{"formula": "Na₃Li₂AgCl₆", "sg": "C2/m", "xc": "r²SCAN", "shortest Li–Cl bond length [Å]": 2.62, "shortest Na–Cl bond length [Å]": 2.71, "shortest Ag–Cl bond length [Å]": 2.75}
{"formula": "Li₂ZrWO₆", "sg": "R3", "xc": "HSE06", "κL along the highest-κL direction (BTE, HSE06, 300 K) [W/(m K)]": 4.50}
{"formula": "RbTl₂AlF₆", "sg": "R3̄m", "xc": "r²SCAN+SOC", "valence-band spin-splitting energy [meV]": 0.00, "spin-splitting parameter α of the valence band [eV Å]": 0.00, "spin splitting ΔCB [meV]": 0.00, "coefficient α of the linear-in-k spin splitting in the conduction band [eV Å]": 0.00}
{"formula": "CsF(100)/PbSe(100) heterojunction", "xc": "r²SCAN+rVV10 with HSE06 band edges", "Ev(CsF) - Ev(PbSe) [eV]": -4.03, "Ec(CsF) - Ec(PbSe) [eV]": 3.01}
{"formula": "Li2CeSe3", "sg": "C2/m", "xc": "r²SCAN", "energy above the ground-state hull [meV per atom]": 33, "E_coh per atom [eV per atom]": 4.09, "mass per unit volume [g/cm3]": 4.68}
{"formula": "Ag₂Cu", "sg": "P4/nmm", "case": "substitutional Pb on the Ag site (13-fold site), 1 in 16", "xc": "PET-OMAD-S (machine-learned potential)", "substitutional energy [eV]": 0.67}
{"formula": "CuZnGaS₃", "sg": "I4̄2d", "xc": "HSE06", "theoretical band-gap energy [eV]": 2.41}
{"formula": "RuB", "sg": "Immm", "xc": "PET-OMAD-S (machine-learned potential)", "formation energy per atom [eV per atom]": -0.34}